Computed values

## Ta3B2 (P4/mbm), -4.5% biaxial strain in the (110) plane
MACE-MPA-0 (machine-learned potential) results
E_strained − E_unstrained: 104.9 meV atom⁻¹
mean in-plane normal stress in the tension-positive convention: -30.20 GPa

## Ba5OS4 (I4)
r2SCAN+rVV10 shifted to the HSE06 gap results
direct absorption edge (α = 1 μm⁻¹): 3.34 eV
computed excess of the optical onset over the energy gap: 0.11 eV
direct absorption edge (α = 10 μm⁻¹): 3.63 eV
α_dir(589 nm): 0.00 per μm
photovoltaic efficiency limit of a 0.5 μm film from direct optical transitions: 2.0 %

## ScAl2N3 (P3m1), neutral Al vacancy (site 1 of 4), 48-atom cell
PBEsol results
average outward relaxation of the first-neighbor shell around the defect: 0.306 Å
largest displacement of a host atom: 0.366 Å

## Ni3Nb3C (Fd-3m)
r2SCAN results
electronic DOS at the Fermi energy: 0.90 per eV per atom